| crystal | symmetry | system | functional | remark | result |
|---|---|---|---|---|---|
| GaScBi2O6 | P21/c, monoclinic | O vacancy (VO), reduced coordinates (0.15, 0.19, 0.45), position 4e | r²SCAN with HSE06 band edges | further charges may be stable | zero phonon line (hole capture at charge 0) 2.41 eV; relaxation energy (hole capture at charge 0) 1.02 eV; mean phonon energy (hole capture at charge 0) 35 meV; classical barrier to nonradiative capture (hole capture at charge 0) 0.48 eV; emission peak if radiative (hole capture at charge 0) 1.39 eV; emission width at 300 K (hole capture at charge 0) 0.58 eV |
| Cu2S | P43212 | Cl on S's site | r²SCAN with HSE06 band edges | - | zero phonon line (hole capture at charge 0) 1.56 eV; relaxation energy (hole capture at charge 0) 0.20 eV; mean phonon energy (hole capture at charge 0) 20 meV; classical barrier to nonradiative capture (hole capture at charge 0) 2.27 eV; emission peak if radiative (hole capture at charge 0) 1.36 eV; emission width at 300 K (hole capture at charge 0) 0.25 eV |
| MgBeSe2 | I-42d | Mn on Mg's site | r²SCAN with HSE06 band edges | - | zero phonon line (electron capture at charge +1) 3.35 eV; relaxation energy (electron capture at charge +1) 0.32 eV; mean phonon energy (electron capture at charge +1) 43 meV; emission peak if radiative (electron capture at charge +1) 3.04 eV |
| rock-salt BaS | Fm-3m, cubic | Eu-for-Ba substitution (EuBa) | r²SCAN+rVV10 with HSE06 band edges | further charges may be stable | zero phonon line (electron capture at charge +1) 1.85 eV; relaxation energy (electron capture at charge +1) 0.45 eV; mean phonon energy (electron capture at charge +1) 25 meV; lower bound on the Huang Rhys factor (electron capture at charge +1) 18.3; classical barrier to nonradiative capture (electron capture at charge +1) 1.08 eV; emission peak if radiative (electron capture at charge +1) 1.40 eV |
| WMoS4 | P-6m2 | S on W's site | r²SCAN+rVV10 with HSE06 band edges | - | zero phonon line (hole capture at charge -1) 0.92 eV; relaxation energy (hole capture at charge -1) 0.03 eV; emission peak if radiative (hole capture at charge -1) 0.89 eV; emission width at 300 K (hole capture at charge -1) 0.09 eV |
| Be2Na4K2O5 | P42/mnm, tetragonal | Li-for-Be substitution (LiBe) | r²SCAN with HSE06 band edges | further charges may be stable | zero phonon line (electron capture at charge 0) 2.31 eV; relaxation energy (electron capture at charge 0) 0.90 eV; mean phonon energy (electron capture at charge 0) 60 meV; lower bound on the Huang Rhys factor (electron capture at charge 0) 15.1; classical barrier to nonradiative capture (electron capture at charge 0) 0.55 eV; emission peak if radiative (electron capture at charge 0) 1.41 eV |
| zinc-blende GaAs | F-43m, cubic | F-for-As substitution (FAs) | r²SCAN with HSE06 band edges | - | zero phonon line (electron capture at charge +2) 0.78 eV; relaxation energy (electron capture at charge +2) 0.32 eV; mean phonon energy (electron capture at charge +2) 16 meV; lower bound on the Huang Rhys factor (electron capture at charge +2) 19.8; classical barrier to nonradiative capture (electron capture at charge +2) 0.17 eV; emission peak if radiative (electron capture at charge +2) 0.46 eV |
| CsSb(PO4)2 | P-3 | Si on Sb's site | r²SCAN with HSE06 band edges | further charges may be stable | zero phonon line (electron capture at charge 0) 2.98 eV; relaxation energy (electron capture at charge 0) 1.29 eV; mean phonon energy (electron capture at charge 0) 86 meV; classical barrier to nonradiative capture (electron capture at charge 0) 0.55 eV; emission peak if radiative (electron capture at charge 0) 1.69 eV; emission width at 300 K (electron capture at charge 0) 0.81 eV |
| alpha-As2Te3 | C2/m, monoclinic | As vacancy (VAs), Wyckoff site 4i, x = 0.12, y = 0, z = 0.44 | r²SCAN+rVV10 with HSE06 band edges | From another starting structure this defect rearranged the whole cell, so a lower form exists, its energies are upper limits, and its levels may be wrong | zero phonon line (electron capture at charge -2) 0.58 eV |
| RhInSr3O6 | R-3c, rhombohedral | Ce-for-Sr substitution (CeSr) | r²SCAN with HSE06 band edges | further charges may be stable | zero phonon line (electron capture at charge +2) 2.00 eV; relaxation energy (electron capture at charge +2) 0.64 eV; mean phonon energy (electron capture at charge +2) 46 meV; lower bound on the Huang Rhys factor (electron capture at charge +2) 13.8; classical barrier to nonradiative capture (electron capture at charge +2) 0.72 eV; emission peak if radiative (electron capture at charge +2) 1.36 eV |
| Rb2In2Te6O16 | P-1, triclinic | H interstitial defect (H_i) | r²SCAN with HSE06 band edges | - | zero phonon line (hole capture at charge 0) 2.84 eV; relaxation energy (hole capture at charge 0) 1.53 eV; mean phonon energy (hole capture at charge 0) 42 meV; lower bound on the Huang Rhys factor (hole capture at charge 0) 36.3; classical barrier to nonradiative capture (hole capture at charge 0) 0.28 eV; emission peak if radiative (hole capture at charge 0) 1.31 eV |
| ordered Ga0.875Al0.125P | F-43m, cubic | antisite P on the Ga sublattice (PGa), 4a site at (0, 0, 0) | r²SCAN with HSE06 band edges | - | zero phonon line (hole capture at charge 0) 1.30 eV; relaxation energy (hole capture at charge 0) 0.21 eV; mean phonon energy (hole capture at charge 0) 34 meV; lower bound on the Huang Rhys factor (hole capture at charge 0) 6.0; classical barrier to nonradiative capture (hole capture at charge 0) 1.45 eV; emission peak if radiative (hole capture at charge 0) 1.10 eV |
| SrSc2O4 | Pnma | Sr vacancy | r²SCAN with HSE06 band edges | - | zero phonon line (electron capture at charge -1) 4.10 eV; relaxation energy (electron capture at charge -1) 1.14 eV; mean phonon energy (electron capture at charge -1) 58 meV; lower bound on the Huang Rhys factor (electron capture at charge -1) 19.7; classical barrier to nonradiative capture (electron capture at charge -1) 1.94 eV; emission peak if radiative (electron capture at charge -1) 2.97 eV |
| cubic ZrBaO3 | - | N-for-O substitution (NO) | r²SCAN with HSE06 band edges | - | zero phonon line (electron capture at charge 0) 2.81 eV |
| alpha-Ga2O3 | - | O self-interstitial (O_i) | DD-RSH-CAM | - | zero phonon line (electron capture at charge +1) 3.59 eV; relaxation energy (electron capture at charge +1) 1.77 eV; mean phonon energy (electron capture at charge +1) 104 meV; lower bound on the Huang Rhys factor (electron capture at charge +1) 17.0; classical barrier to nonradiative capture (electron capture at charge +1) 0.47 eV; emission peak if radiative (electron capture at charge +1) 1.83 eV |
| ScAlN2 | Pmc21 | Al vacancy | r²SCAN with HSE06 band edges | - | zero phonon line (electron capture at charge -2) 2.25 eV; relaxation energy (electron capture at charge -2) 0.77 eV; mean phonon energy (electron capture at charge -2) 63 meV; lower bound on the Huang Rhys factor (electron capture at charge -2) 12.1; classical barrier to nonradiative capture (electron capture at charge -2) 0.71 eV; emission peak if radiative (electron capture at charge -2) 1.48 eV |
| Ga3LaCaS7 | P21, monoclinic | S vacancy (VS), 2a site at (0.19, 0.0, 0.11) | r²SCAN with HSE06 band edges | further charges may be stable | zero phonon line (electron capture at charge +2) 1.83 eV; relaxation energy (electron capture at charge +2) 1.20 eV; emission peak if radiative (electron capture at charge +2) 0.63 eV; emission width at 300 K (electron capture at charge +2) 0.59 eV |
| TiZrPb2O6 | R3m, rhombohedral | H-for-O substitution (HO), Wyckoff 9b, (x, y, z) = (0.17, 0.83, 0.29) | r²SCAN with HSE06 band edges | - | zero phonon line (hole capture at charge 0) 3.23 eV; relaxation energy (hole capture at charge 0) 0.87 eV; mean phonon energy (hole capture at charge 0) 78 meV; classical barrier to nonradiative capture (hole capture at charge 0) 1.62 eV; emission peak if radiative (hole capture at charge 0) 2.37 eV; emission width at 300 K (hole capture at charge 0) 0.64 eV |
| alpha-Al2O3 | R-3c, rhombohedral | Nb-for-Al substitution (NbAl) | HSE | - | zero phonon line (hole capture at charge 0) 4.55 eV; relaxation energy (hole capture at charge 0) 1.12 eV; mean phonon energy (hole capture at charge 0) 93 meV; lower bound on the Huang Rhys factor (hole capture at charge 0) 12.0; classical barrier to nonradiative capture (hole capture at charge 0) 2.63 eV; emission peak if radiative (hole capture at charge 0) 3.43 eV |
| CsSCN | Pnma, orthorhombic | Cl-for-S substitution (ClS) | r²SCAN+rVV10 with HSE06 band edges | - | zero phonon line (electron capture at charge +1) 3.57 eV; classical barrier to nonradiative capture (electron capture at charge +1) 0.04 eV |
| V2Ca2O7 | C2/m, monoclinic | Mo-for-vanadium substitution (Mo_V) | r²SCAN with HSE06 band edges | - | zero phonon line (hole capture at charge 0) 3.74 eV; relaxation energy (hole capture at charge 0) 0.60 eV; mean phonon energy (hole capture at charge 0) 89 meV; lower bound on the Huang Rhys factor (hole capture at charge 0) 6.8; emission peak if radiative (hole capture at charge 0) 3.14 eV |
| zinc-blende Ge0.5Si0.5 | - | N interstitial defect (N_i) | r²SCAN with HSE06 band edges | - | zero phonon line (hole capture at charge -1) 0.62 eV; relaxation energy (hole capture at charge -1) 0.20 eV; mean phonon energy (hole capture at charge -1) 33 meV; lower bound on the Huang Rhys factor (hole capture at charge -1) 6.1; classical barrier to nonradiative capture (hole capture at charge -1) 0.22 eV; emission peak if radiative (hole capture at charge -1) 0.42 eV |
| Ba8Al10O41B12 | P-1, triclinic | Be-for-B substitution (BeB), Wyckoff site 2i, x = 0.32, y = 0.15, z = 0.09 | r²SCAN with HSE06 band edges | further charges may be stable | zero phonon line (electron capture at charge 0) 4.37 eV; relaxation energy (electron capture at charge 0) 1.38 eV; mean phonon energy (electron capture at charge 0) 76 meV; classical barrier to nonradiative capture (electron capture at charge 0) 1.62 eV; emission peak if radiative (electron capture at charge 0) 2.99 eV; emission width at 300 K (electron capture at charge 0) 0.81 eV |
| X2-Lu2SiO5 | - | O vacancy (VO), at (0.09, 0.49, 0.14), Wyckoff 8f | r²SCAN with HSE06 band edges | further charges may be stable | zero phonon line (electron capture at charge +1) 3.14 eV; relaxation energy (electron capture at charge +1) 1.40 eV; mean phonon energy (electron capture at charge +1) 66 meV; lower bound on the Huang Rhys factor (electron capture at charge +1) 21.3; classical barrier to nonradiative capture (electron capture at charge +1) 0.54 eV; emission peak if radiative (electron capture at charge +1) 1.74 eV |
| Si2CN4 | Aea2, orthorhombic | Cu-for-C substitution (CuC) | HSE | - | zero phonon line (electron capture at charge 0) 3.51 eV; mean phonon energy (electron capture at charge 0) 68 meV; emission width at 300 K (electron capture at charge 0) 0.68 eV |
| monoclinic As2Se3 | P21/c, monoclinic | Ru interstitial defect (Ru_i) | HSE | - | zero phonon line (electron capture at charge +2) 1.10 eV; relaxation energy (electron capture at charge +2) 0.20 eV; mean phonon energy (electron capture at charge +2) 12 meV; lower bound on the Huang Rhys factor (electron capture at charge +2) 16.1; classical barrier to nonradiative capture (electron capture at charge +2) 1.03 eV; emission peak if radiative (electron capture at charge +2) 0.90 eV |
| Nb3TaLi4O12 | R3, rhombohedral | O vacancy (VO), Wyckoff 9b, (x, y, z) = (0.01, 0.38, 0.47) | r²SCAN with HSE06 band edges | further charges may be stable | zero phonon line (hole capture at charge +1) 4.08 eV; relaxation energy (hole capture at charge +1) 1.08 eV; mean phonon energy (hole capture at charge +1) 67 meV; lower bound on the Huang Rhys factor (hole capture at charge +1) 16.1; emission peak if radiative (hole capture at charge +1) 2.99 eV |
| NbLaNaKO5 | P4/nmm, tetragonal | Mg-for-La substitution (MgLa) | r²SCAN with HSE06 band edges | further charges may be stable | zero phonon line (electron capture at charge 0) 3.46 eV; relaxation energy (electron capture at charge 0) 1.61 eV; mean phonon energy (electron capture at charge 0) 52 meV; lower bound on the Huang Rhys factor (electron capture at charge 0) 31.2; classical barrier to nonradiative capture (electron capture at charge 0) 0.53 eV; emission peak if radiative (electron capture at charge 0) 1.85 eV |
| sodalite-type Mg4P6N12S | - | S self-interstitial (S_i) | r²SCAN with HSE06 band edges | - | zero phonon line (hole capture at charge -1) 4.42 eV; relaxation energy (hole capture at charge -1) 1.51 eV; mean phonon energy (hole capture at charge -1) 45 meV; lower bound on the Huang Rhys factor (hole capture at charge -1) 33.9; classical barrier to nonradiative capture (hole capture at charge -1) 1.39 eV; emission peak if radiative (hole capture at charge -1) 2.90 eV |
| Ba3NF3 | P21/m, monoclinic | N vacancy (VN) | r²SCAN with HSE06 band edges | further charges may be stable | zero phonon line (hole capture at charge +1) 1.49 eV; relaxation energy (hole capture at charge +1) 0.62 eV; mean phonon energy (hole capture at charge +1) 32 meV; lower bound on the Huang Rhys factor (hole capture at charge +1) 19.1; classical barrier to nonradiative capture (hole capture at charge +1) 0.31 eV; emission peak if radiative (hole capture at charge +1) 0.87 eV |
| CsNiCl3-type CdCsBr3 | - | antisite Cs on the Cd sublattice (CsCd) | r²SCAN+rVV10 with HSE06 band edges | further charges may be stable | zero phonon line (electron capture at charge 0) 2.79 eV; relaxation energy (electron capture at charge 0) 1.52 eV; mean phonon energy (electron capture at charge 0) 17 meV; classical barrier to nonradiative capture (electron capture at charge 0) 0.27 eV; emission peak if radiative (electron capture at charge 0) 1.27 eV; emission width at 300 K (electron capture at charge 0) 0.67 eV |
| GaYS3 | Ama2, orthorhombic | antisite Ga on the S sublattice (GaS), Wyckoff 4b, (x, y, z) = (0.25, 0.07, 0.71) | r²SCAN+rVV10 with HSE06 band edges | - | zero phonon line (hole capture at charge +2) 1.59 eV; relaxation energy (hole capture at charge +2) 1.49 eV |